Computed values

titanite-type CaAlSiO₄F by r²SCAN+D3(BJ)-ATM => unit cell volume 341.7 Å³, number of formula units Z 4
YAgSn intermetallic (P4/nmm, tetragonal) by r2SCAN meta-GGA => unit cell volume 144.7 Å³, number of formula units Z 2
PbSiGe₂ (R3m, rhombohedral) by PET-MAD-S 1.6 (machine-learned potential) => unit cell volume (hexagonal axes, 12 atoms) 317.3 Å³
palladium cadmium selenide (Pd₅CdSe) (P4/mmm, tetragonal) by r²SCAN+rVV10 => unit cell volume (Z = 1) 113.0 Å³
iridium telluride (Ir₂Te) (P6₃/mmc, hexagonal) by DFT (PBEsol) => unit cell volume (6 atoms) 109.8 Å³
HfSn3O8 (Pmmm) by MACE-MPA-0 (machine-learned potential) => unit cell volume 151.4 Å³, number of atoms in the cell 12
SrGe3 (I4/mmm) by r²SCAN+rVV10 => unit cell volume 716.8 Å³, number of formula units Z 8, volume per atom 22.40 Å³
BaSrHfPbO₆ (Pmm2, orthorhombic) by vdW-DF2 => unit cell volume (Z = 1) 163.6 Å³
Hg₂STe (Fdd2, orthorhombic) by optPBE-vdW => unit cell volume 1027 Å³, number of formula units Z 8
niobium tungsten selenide (NbW₃Se₈) (P6̄m2, hexagonal) by PBE+D3(BJ) => unit cell volume (12 atoms) 241.7 Å³
barium hafnium tantalum sulfide (Ba₂HfTaS₆) (R3̄m, rhombohedral) by r2SCAN meta-GGA => unit cell volume (hexagonal axes, Z = 6) 1457 Å³
PbAg₂GeO₄ (I222, orthorhombic) by MACE-MPA-0 (machine-learned potential) => unit cell volume 247.2 Å³, number of atoms in the cell 16, volume per atom 15.45 Å³
GaIn4AsSb4 (Cm) by DFT (PBEsol) => unit cell volume 640.9 Å³, number of formula units Z 2
hafnium zirconium selenide (HfZr₃Se₈) (P3̄m1, trigonal) by r²SCAN+rVV10 => unit cell volume (12 atoms) 306.3 Å³
Mg₁₆Nb₃₁SbO₉₆ (P1, triclinic) by r2SCAN meta-GGA => unit cell volume (144 atoms) 1634 Å³
palladium iridium germanide (PdIrGe) (P6₃/mmc, hexagonal) by DFT-LDA => unit cell volume (Z = 2) 84.76 Å³
silica (SiO₂) (P2₁3, cubic) by BKS (force field) => unit cell volume 337.4 Å³, number of formula units Z 8, volume per atom 14.06 Å³
Ba2ZrS4 (I4/mmm) by r2SCAN meta-GGA => unit cell volume 392.7 Å³, number of formula units Z 2
thallium uranium oxide (Tl₆UO₁₂) (R3̄, rhombohedral) by r2SCAN meta-GGA => unit cell volume (hexagonal axes) 811.1 Å³, number of formula units Z 3
LiCoAs (P4/nmm) by DFT (PBE) => unit cell volume (6 atoms) 86.43 Å³, volume per atom 14.40 Å³
CASN (CaAlSiN₃) (Cc, monoclinic) by optB86b-vdW => unit cell volume 283.0 Å³, number of formula units Z 4, volume per atom 11.79 Å³
tetragonal indium monotelluride by SevenNet-l3i5 (machine-learned potential) => unit cell volume 542.7 Å³, number of atoms in the cell 16
YTaSiO₆ (P1̄, triclinic) by DFT (PBE) => unit cell volume 224.1 Å³, number of formula units Z 2
V10InGa (C2/m) by SG4 => unit cell volume 329.6 Å³, number of formula units Z 2